Q: What does PBEsol+U give for tetragonal FeRhNbO$_{6}$ (space group P4$_{2}$nm) (remark: signs depend on the cell's orientation)?
A: The piezoelectric charge constant (d$_{15}$) is 12.4 pC/N, the piezoelectric charge constant (d$_{31}$) is 2.1 pC/N and the piezoelectric charge constant (d$_{33}$) is -0.4 pC/N.